At the PET-OMAD-S (machine-learned potential) level, ordered BeSe0.25S0.75 in P-43m shows an average linear thermal expansion coefficient at room temperature of 6.203 ppm/K, a mean Gruneisen parameter ⟨γ⟩ (300 K) of 0.784, an isobaric heat capacity at room temperature of 37.36 J/(mol K) and a S_298.15 of 34.02 J/(mol K).
According to DFT-PBEsol, CsCl-type CaPd in Pm-3m has an average linear thermal expansion coefficient at room temperature of 18.05 ppm/K, a mean Gruneisen parameter ⟨γ⟩ (300 K) of 1.773, an isobaric heat capacity at room temperature of 50.02 J/(mol K) and a S_298.15 of 83.82 J/(mol K).
According to PET-OMAD-S (machine-learned potential), rock-salt CaO (external pressure of 12 GPa) has an average linear thermal expansion coefficient at room temperature of 7.627 ppm/K, a mean Gruneisen parameter ⟨γ⟩ (300 K) of 1.334, an isobaric heat capacity at room temperature of 40.96 J/(mol K) and a S_298.15 of 36.06 J/(mol K). Experimentally, CaO (Fm-3m) at ambient pressure has a linear thermal expansion coefficient of 13.5 10⁻⁶/K (273 to 973 K), a Grüneisen parameter of 1.35 (300 K), a heat capacity of 42.8 J/(mol K) and a standard entropy of 39.75 J/(mol K).
According to PET-OMAD-S (machine-learned potential), Ag in Fm-3m has an average linear thermal expansion coefficient at room temperature of 17.05 ppm/K, a mean Gruneisen parameter ⟨γ⟩ (300 K) of 2.372, an isobaric heat capacity at room temperature of 25.12 J/(mol K) and a S_298.15 of 40.65 J/(mol K). Experimentally, it has a linear thermal expansion coefficient of 19.7 10⁻⁶/K, a Grüneisen parameter of 2.38, a heat capacity of 25.2 J/(mol K) (293 K, purest) and a standard entropy of 42.6 J/(mol K) (fcc, 298 K).